DFT results

| Formula | Symmetry | System | Method | Result |
|---|---|---|---|---|
| Sr2ZnO3 | Immm | - | SevenNet-0 (machine-learned potential) | enthalpy of formation -2.18 eV per atom |
| Sr2GeO4 | P21/c | V on Ge's site, in the growth that favours it most | r2SCAN with HSE06 band edges | formation energy with the Fermi level at midgap -0.80 eV |